## rhombohedral Zr2Ir3In2 (#160), spin-orbit: if heavy
Eliashberg theory (on r2SCAN's linear response, with PBEsol's spin-orbit correction) results
superconducting temperature by isotropic Eliashberg theory in r2SCAN, with any correction for spin-orbit coupling: 1.7 K
superconducting temperature by anisotropic Eliashberg theory in r2SCAN, with any correction for spin-orbit coupling: 1.9 K
electron-phonon coupling λ in r2SCAN, with any correction for spin-orbit coupling: 0.55
logarithmic mean energy of the phonons that couple in r2SCAN, with any correction for spin-orbit coupling: 13.9 meV
Sommerfeld coefficient γ in r2SCAN, with any correction for spin-orbit coupling: 22.23 mJ/(mol K²)
London penetration depth without defects in r2SCAN, with any correction for spin-orbit coupling: 85 nm